First-principles data

TaCr$_{11}$Ca$_{12}$O$_{48}$ (C222) by r2SCANh => unit cell volume 1974 Å³, number of atoms in the cell 144
SnPtBr$_6$ (R3) by r2SCAN+rVV10 => cell volume (hexagonal axes) 732.7 Å³, number of atoms in the cell 24, volume per atom 30.53 Å³
Ru$_2$Nb (Immm) by DFT (r2SCAN) => unit-cell volume (Z = 2) 90.29 Å³
Cs$_4$PF (Pmn2$_1$) by MACE-MPA-0 (machine-learned potential) (remark: doubtful: it relaxed to a cell whose proportions differ from the given one's by over 8%) => conventional cell volume 595.9 Å³, number of atoms in the cell 12
WSTe (R3m) by PBE+D3(BJ) => unit cell volume (hexagonal axes) 182.2 Å³, number of atoms in the cell 9, volume per atom 20.25 Å³
Sn$_3$Ni$_3$In (Cm) by PET-OMat-S (machine-learned potential) => volume of the unit cell (Z = 2) 254.0 Å³, volume per atom 18.14 Å³
VNb$_3$Sr$_5$O$_{15}$ (P3m1) by DFT-PBEsol => unit-cell volume 306.4 Å³, number of atoms in the cell 24
K5Na(S2O6)2Cl2 (P4/mnc) by DFT (r2SCAN) => unit-cell volume 837.6 Å³, number of atoms in the cell 48
ZnSr$_3$S$_4$ (P4/mmm) by DFT (r2SCAN) => volume of the conventional unit cell (Z = 1) 202.0 Å³
ZrAuCu2 (Pmm2) by EAM (force field) (remark: doubtful: it relaxed to a cell whose proportions differ from the given one's by over 8%) => cell volume V (4 atoms) 63.22 Å³, volume per atom 15.81 Å³
MgGe3Zn2O6 (P3m1) by r2SCAN+rVV10 => volume of the conventional unit cell 176.0 Å³, number of atoms in the cell 12
YRb$_2$KI$_6$ (R$\bar{3}$) by PBEsol+D3(BJ)-ATM (remark: doubtful: it relaxed to a cell whose proportions differ from the given one's by over 8%) => conventional cell volume (hexagonal axes) 1301 Å³, number of formula units Z 3
W$_3$Ta$_2$GeSi$_9$ (I4mm) by r2SCAN+rVV10 => unit cell volume (30 atoms) 417.3 Å³
Zn$_2$Mg$_3$O$_5$ (C2/m) by DFT (r2SCAN) => unit cell volume 189.4 Å³, number of formula units Z 2, volume per atom 9.470 Å³
RhZrGe$_2$ (Pbam) by DFT (r2SCAN) => volume of the unit cell 790.1 Å³, number of atoms in the cell 48
YGeBi (Cmcm) by SevenNet-l3i5 (machine-learned potential) => unit-cell volume (12 atoms) 315.0 Å³
HfBa$_2$O$_4$ (I4/mmm) by CHGNet 0.3.0 (machine-learned potential) => conventional cell volume 240.2 Å³, number of atoms in the cell 14
Sn$_8$CuAu (C222) by DFT-PBEsol => unit-cell volume (20 atoms) 482.1 Å³
InAu$_2$SnSb$_2$ (P$\bar{4}$m2) by DFT-PBEsol => volume of the conventional unit cell 150.4 Å³, number of formula units Z 1
LaIrSi3 (I4mm) by PET-MAD-S 1.6 (machine-learned potential) => unit cell volume 180.7 Å³, number of atoms in the cell 10, volume per atom 18.07 Å³
Pt$_3$Cs$_2$S$_2$Se$_2$ (Fmm2) by MACE-MPA-0+D3(BJ) (machine-learned potential) => cell volume (36 atoms) 957.4 Å³
NbWCl8 (C2) by SCAN+rVV10 => unit-cell volume 465.8 Å³, number of atoms in the cell 20
AlHo$_2$ (Pnma) by DFT (r2SCAN) => cell volume V (Z = 4) 308.3 Å³
Ga$_5$Ti$_4$Li (P4/m) by DFT (r2SCAN) => volume of the unit cell 152.2 Å³, number of atoms in the cell 10
RhLiSe$_2$ (R$\bar{3}$m) by MACE-MPA-0 (machine-learned potential) => unit cell volume (hexagonal axes) 225.4 Å³, number of formula units Z 3, volume per atom 18.78 Å³
ZnAg3 (P63/mmc) by DFT (LDA) => volume of the unit cell (8 atoms) 121.7 Å³
Mo$_4$O$_{11}$ (Pc) by r2SCAN+U => volume of the conventional unit cell (120 atoms) 1847 Å³
Zn2Ga2O5 (R3m) by DFT (r2SCAN) => cell volume (hexagonal axes, 27 atoms) 295.1 Å³
Nb$_3$TeSe$_8$ (C2/m) by HSE06+D3(BJ) => unit cell volume 516.5 Å³, number of atoms in the cell 24, volume per atom 21.52 Å³
chalcopyrite MgGeP$_2$ by hybrid DFT (HSE06) => cell volume (16 atoms) 351.4 Å³
LiMn3O(PO4)3 (P21/m) by r2SCAN+U => volume of the unit cell 461.6 Å³, number of atoms in the cell 40
AlGa$_2$N$_2$As (P3m1) by r2SCAN+SOC => volume of the unit cell 171.7 Å³, number of formula units Z 2, volume per atom 14.31 Å³